Simulation summary

Sc4Pd2ZnGa (R-3m, #166); r2SCAN; volume of the conventional unit cell (hexagonal axes): 439.0 Å³; number of formula units Z: 3; volume per atom: 18.29 Å³
TaWTi3C5 (R3m, #160); PET-MAD-S 1.6 (machine-learned potential); volume of the conventional unit cell (hexagonal axes, 30 atoms): 311.9 Å³
RbNaTa2O6 (P4/mmm, #123); r2SCAN; volume of the conventional unit cell: 126.8 Å³; number of formula units Z: 1; volume per atom: 12.68 Å³
TiIrPt2 (P4/mmm, #123); SOGGA; volume of the conventional unit cell (Z = 1): 57.42 Å³; volume per atom: 14.36 Å³
Ti3MoRu3Co (P4mm, #99); r2SCAN (remark: doubtful); volume of the conventional unit cell (Z = 1): 113.7 Å³
BeHfF6 (C2/c); r2SCAN; volume of the conventional unit cell (Z = 4): 422.4 Å³
Ti3W3SiGe2 (P-62m, #189); PBEsol; volume of the conventional unit cell: 138.0 Å³; number of atoms in the cell: 9
MgZnO2 (R-3m, #166); LDA; volume of the conventional unit cell (hexagonal axes): 110.6 Å³; number of formula units Z: 3